Simulation summary

1. Cr4Fe (I4/m): PET-OMat-S (machine-learned potential) unit cell volume 114.4 Å³, number of atoms in the cell 10
2. CoAsS (P213): MACE-MPA-0 (machine-learned potential) volume of the unit cell 176.3 Å³, number of atoms in the cell 12
3. CuGeSiP3 (Cm): r²SCAN cell volume (Z = 2) 221.6 Å³
4. HfAuN (R-3m): r²SCAN cell volume V (hexagonal axes, Z = 6) 293.8 Å³, volume per atom 16.32 Å³
5. Be4S3O (P-43m): N12-SX volume of the conventional unit cell (Z = 1) 96.80 Å³
6. MgAl2SnO6 (R3): HSE06 unit cell volume (hexagonal axes) 290.3 Å³, number of atoms in the cell 30
7. Sc3Pd2Zn (P4/mmm): HSE06 unit-cell volume 109.8 Å³, number of atoms in the cell 6
8. ZrTiS4 (P-4m2): GGA-PBEsol volume of the unit cell 112.8 Å³, number of formula units Z 1
9. bromellite (BeO): HSE06 unit cell volume 27.24 Å³, number of atoms in the cell 4
10. Pt8Al21 (I41/a): r²SCAN unit-cell volume 1796 Å³, number of formula units Z 4, volume per atom 15.48 Å³
11. Rb3BiS4 (I-43m): revTPSS conventional cell volume 542.9 Å³, number of atoms in the cell 16, volume per atom 33.93 Å³
12. Co2Ga2Ge (P-3m1): r²SCAN conventional cell volume (5 atoms) 66.40 Å³, volume per atom 13.28 Å³
13. rock-salt NaCl: r²SCAN cell volume V (8 atoms) 175.0 Å³, volume per atom 21.88 Å³
14. K2Sr(SO4)2 (R-3m): r²SCAN volume of the unit cell (hexagonal axes, 39 atoms) 537.0 Å³
15. Cu4Zn2SiGeS8 (Pm): r²SCAN+rVV10 volume of the conventional unit cell 288.1 Å³, number of formula units Z 1, volume per atom 18.01 Å³
16. Ba2TiFeO6 (P4/mmm): GGA-PBEsol unit cell volume (Z = 1) 121.1 Å³
17. Hf3NbH8 (Pm-3m): r²SCAN conventional cell volume (12 atoms) 101.5 Å³
18. Al2GaSb3 (I-4m2): GGA-PBE unit cell volume 362.1 Å³, number of formula units Z 2, volume per atom 30.18 Å³
19. Zr5C3N2 (R-3m): GGA-PBEsol unit cell volume (hexagonal axes) 371.4 Å³, number of atoms in the cell 30
20. Nb4CuGe3 (I4/mcm): r²SCAN unit cell volume (32 atoms) 508.5 Å³, volume per atom 15.89 Å³
21. KLaGeSe4 (P21): r²SCAN+rVV10 unit-cell volume (14 atoms) 412.0 Å³, volume per atom 29.43 Å³
22. Pb2BiTaS6 (C2/m): GGA-PBE cell volume (20 atoms) 510.0 Å³, volume per atom 25.50 Å³
23. VB3 (C2/m): r²SCAN+rVV10 volume of the unit cell 122.9 Å³, number of formula units Z 4, volume per atom 7.680 Å³
24. W2Te3Se3 (P-1): rVV10 volume of the unit cell 393.1 Å³, number of atoms in the cell 16
25. WRh4Pt4 (I4/mmm): GGA-PBEsol cell volume V 257.8 Å³, number of formula units Z 2
26. Ca3CdZn2N2As2 (Pm): GGA-PBEsol volume of the conventional unit cell (Z = 1) 181.2 Å³
27. Ge2AsTe (R-3m): r²SCAN+rVV10 unit cell volume (hexagonal axes) 609.4 Å³, number of atoms in the cell 24, volume per atom 25.39 Å³
28. WC-type VN (P-6m2): GFN1-xTB (tight binding) volume of the unit cell 15.61 Å³, number of formula units Z 1
29. GaAl2B2P5 (Imm2): r²SCAN volume of the unit cell 333.3 Å³, number of formula units Z 2
30. Co4AlGe3 (R3): GGA-PBEsol volume of the conventional unit cell (hexagonal axes) 284.2 Å³, number of formula units Z 3
31. Zr2TiNb6 (Fmmm): PET-OMat-S (machine-learned potential) volume of the conventional unit cell 692.8 Å³, number of atoms in the cell 36
32. BaTl3 (P63/mmc): r²SCAN+rVV10 unit cell volume (Z = 2) 258.7 Å³